| formula | symmetry | theory | remark | result |
|---|---|---|---|---|
| WAl2NbCo8 | P3m1 | GGA-PBE | another spin order may be lower | total magnetic moment 2.89 μB per formula unit |
| B20 MnSi | P2_13 | r²SCAN | - | net moment per formula unit 2.0 μB |
| Ti3H5Se8 | P-1 | r2SCAN+D4 | the magnetic order is undecided | total magnetization per formula unit 0.86 μ_B |
| Ag3PS4 | Pmn2_1 | r²SCAN | - | magnetic moment 0.00 μB per formula unit |
| Nb3VB8 | P6/mmm | r²SCAN | - | net magnetic moment 0.00 μB/formula unit |
| LiMnPd2O4 | Cccm | r2SCAN+U | - | total magnetization per formula unit 0.00 μ_B |
| MgZr4Co2In4 | P2/m | r²SCAN | - | net moment per formula unit 0.41 μB |
| CaMnZnH6 | P6_3/mmc | r²SCAN | - | magnetic moment 0.00 μB/formula unit |
| Li5YS4 | R3m | r²SCAN | - | total spin moment per formula unit 0.00 μB |
| Rb2V2OF10 | P2/c | r²SCAN | - | total magnetization per formula unit 0.00 μ_B |
| Ca5Au2 | C2/c | r2SCAN+rVV10 | - | total magnetic moment 0.00 μB/formula unit |
| Zr2TiNb6Cu | R-3m | r²SCAN | - | magnetic moment per formula unit 0.00 μB |
| Fe3NiRh2 | Cmmm | r²SCAN | - | magnetic moment per formula unit 12.47 μB |
| AuSn11O24 | P2/m | r²SCAN | - | total magnetic moment 0.00 μB/formula unit |
| Sr2V3O8(OH) | P2_1/m | r2SCAN+U | - | total moment μ_tot 0.00 μB per formula unit |
| Ba2PdO2Cl2 | I4/mmm | HSE | - | total moment μ_tot 0.00 μB per formula unit |
| SrZnGe | P63/mmc | r²SCAN | - | total moment μ_tot 0.00 μB per formula unit |
| CsSeF7 | R3 | r²SCAN | - | total spin moment 0.00 μB/formula unit |
| Ti3Ga2N | P4_132 | r²SCAN | - | total moment μ_tot 0.00 μB per formula unit |
| Sr2PdAs | Pmmn | r²SCAN | - | total magnetic moment per formula unit 0.00 μB |
| Ti2WCo | Cmmm | HSE | - | total moment μ_tot 0.05 μB per formula unit |
| LaZn3Bi2Sb | R3m | r2SCAN+D4 | - | total magnetic moment per formula unit 0.00 μB |
| Mn3Te | Pmmn | r²SCAN | - | magnetic moment 3.55 μB per formula unit |
| ZrNb2S6 | P6_3/mcm | r2SCAN+rVV10 | the magnetic order is undecided | magnetic moment 2.00 μB/formula unit |
| Na2FeVO4 | C2/m | GGA-PBE | another spin order may be lower | magnetic moment per formula unit 4.93 μB |
| cubic Cs2ZrI6 | - | r2SCAN+rVV10 | - | magnetic moment per formula unit 0.00 μB |
| Ti4WGe5Sb5 | P4/n | r²SCAN | - | net magnetic moment 0.00 μB/formula unit |
| Li4O | R-3m | r²SCAN | - | magnetic moment per formula unit 0.00 μB |
| MnFeO3 | R3c | HSE | not the ground state | magnetic moment per formula unit 8.69 μB |
| monoclinic KCrF3 | - | GGA-PBE | other calculations of this phase find no net moment | total magnetic moment per formula unit 4.0 μB |
| Ca3Pd7Si4 | C2/m | r²SCAN | - | magnetic moment 0.00 μB per formula unit |
| Li3MnAgAs2 | I2_12_12_1 | r²SCAN | - | magnetic moment 0.00 μB/formula unit |